{"formula": "K4ZnSb2", "sg": "R-3m", "xc": "MACE-MPA-0 (machine-learned potential)", "unit cell volume (hexagonal axes) [Å³]": 917.0, "number of formula units Z": 3}
{"formula": "LiZn2GaCd", "sg": "I-4m2, #119", "xc": "HSE06", "remark": "doubtful: it relaxed to a cell whose proportions differ from the given one's by over 8%", "unit cell volume [Å³]": 199.8, "number of atoms in the cell": 10, "volume per atom [Å³]": 19.98}
{"formula": "CaAgSe2", "sg": "P4/mmm, #123", "xc": "r2SCAN", "unit cell volume [Å³]": 94.34, "number of atoms in the cell": 4}
{"formula": "LuTaO4", "sg": "P-4m2, #115", "xc": "LDA", "unit cell volume (6 atoms) [Å³]": 64.13}
{"formula": "rock-salt SnSb", "sg": "Fm-3m", "xc": "PW91", "unit cell volume [Å³]": 240.8, "number of formula units Z": 4}
{"formula": "MoReS2Se2", "sg": "Cm", "xc": "PBE+D3(BJ)", "unit cell volume (Z = 2) [Å³]": 219.2}
{"formula": "HgGaAlSeTe3", "sg": "P1, #1", "xc": "PBEsol", "unit cell volume [Å³]": 210.1, "number of atoms in the cell": 7}
{"formula": "BeCdSn2P4", "sg": "I-4, #82", "xc": "r2SCAN", "unit cell volume (16 atoms) [Å³]": 360.7}
{"formula": "Hg2SnGeAs4", "sg": "Fmm2, #42", "xc": "PET-MAD-S 1.6 (machine-learned potential)", "unit cell volume [Å³]": 862.4, "number of formula units Z": 4}
{"formula": "MgHg", "sg": "P6_3/mmc, #194", "xc": "r2SCAN", "unit cell volume [Å³]": 87.44, "number of formula units Z": 2}
{"formula": "VTaC2", "sg": "P4/mmm, #123", "xc": "PBEsol", "unit cell volume (4 atoms) [Å³]": 40.20}
{"formula": "PbSbO2F", "sg": "P2_1/m, #11", "xc": "rVV10", "unit cell volume [Å³]": 184.7, "number of formula units Z": 2}
{"formula": "SiP", "sg": "R3m, #160", "xc": "r2SCAN", "unit cell volume (hexagonal axes) [Å³]": 257.4, "number of formula units Z": 6}
{"formula": "Ag3AsSe3", "sg": "R3c", "xc": "PET-MAD-S 1.6 (machine-learned potential)", "unit cell volume (hexagonal axes, Z = 6) [Å³]": 1006}
{"formula": "In4AlGaN6", "sg": "Pm, #6", "xc": "HSE06", "unit cell volume (12 atoms) [Å³]": 165.7, "volume per atom [Å³]": 13.81}
{"formula": "Zr2O", "sg": "P4_2/mnm, #136", "xc": "HISS", "unit cell volume [Å³]": 94.88, "number of formula units Z": 2}